Calculated properties

Crystal, Symmetry, Functional, Result
Ti4CoGe, No. 124, r2SCAN, mean Bader charge on titanium atoms 0.90 e; mean Bader charge on cobalt atoms -2.00 e; mean Bader charge on germanium atoms -1.59 e
Rb3Tl3CdBr8, No. 166, r²SCAN+rVV10, mean Bader charge on rubidium atoms 0.84 e; mean Bader charge on thallium atoms 0.68 e; mean Bader charge on cadmium atoms 1.10 e; mean Bader charge on bromine atoms -0.71 e
TlUO3, No. 221, r²SCAN+U, mean Bader charge on thallium atoms 0.74 e; mean Bader charge on uranium atoms 2.85 e; mean Bader charge on oxygen atoms -1.20 e
C8H16N2O3, P-1, r²SCAN+rVV10, mean Bader charge on carbon atoms 0.47 e; mean Bader charge on hydrogen atoms 0.17 e; mean Bader charge on oxygen atoms -1.26 e; mean Bader charge on nitrogen atoms -1.32 e
C10H10AgN3O5, No. 2, r²SCAN+rVV10, mean Bader charge on silver atoms 0.61 e; mean Bader charge on carbon atoms 0.32 e; mean Bader charge on oxygen atoms -0.83 e; mean Bader charge on nitrogen atoms -0.57 e; mean Bader charge on hydrogen atoms 0.20 e
Tl6SeI2Br2, No. 12, r²SCAN+rVV10, mean Bader charge on thallium atoms 0.55 e; mean Bader charge on selenium atoms -0.90 e; mean Bader charge on iodine atoms -0.57 e; mean Bader charge on bromine atoms -0.63 e
Sr2Pd4Ge3Bi, P-4m2, r2SCAN, mean Bader charge on strontium atoms 1.43 e; mean Bader charge on palladium atoms -0.68 e; mean Bader charge on germanium atoms -0.06 e; mean Bader charge on bismuth atoms 0.04 e
Rb3CeNb2O8, No. 164, r²SCAN+U, mean Bader charge on rubidium atoms 0.86 e; mean Bader charge on cerium atoms 2.20 e; mean Bader charge on niobium atoms 2.64 e; mean Bader charge on oxygen atoms -1.26 e
Eu2Cl5, No. 15, r²SCAN+rVV10, mean Bader charge on europium atoms 1.88 e; mean Bader charge on chlorine atoms -0.75 e
LaTa2Co9, No. 166, r2SCAN, mean Bader charge on lanthanum atoms 1.28 e; mean Bader charge on tantalum atoms 1.01 e; mean Bader charge on cobalt atoms -0.37 e
Ba5IrBi2, No. 62, r²SCAN+rVV10, mean Bader charge on barium atoms 1.12 e; mean Bader charge on iridium atoms -1.98 e; mean Bader charge on bismuth atoms -1.80 e
Y3Pd2Ge4, No. 12, r2SCAN, mean Bader charge on yttrium atoms 1.68 e; mean Bader charge on palladium atoms -0.81 e; mean Bader charge on germanium atoms -0.85 e
Sc6MgBi2, No. 189, r2SCAN, mean Bader charge on scandium atoms 1.00 e; mean Bader charge on magnesium atoms -1.81 e; mean Bader charge on bismuth atoms -2.09 e
CuPd2Te4, No. 12, r2SCAN, mean Bader charge on copper atoms 0.28 e; mean Bader charge on palladium atoms -0.15 e; mean Bader charge on tellurium atoms 0.00 e
Nb5Mo4Pd, No. 123, r2SCAN, mean Bader charge on niobium atoms 0.69 e; mean Bader charge on molybdenum atoms -0.58 e; mean Bader charge on palladium atoms -1.15 e
NbMo14Al, No. 65, r2SCAN, mean Bader charge on niobium atoms 0.67 e; mean Bader charge on molybdenum atoms -0.11 e; mean Bader charge on aluminum atoms 0.91 e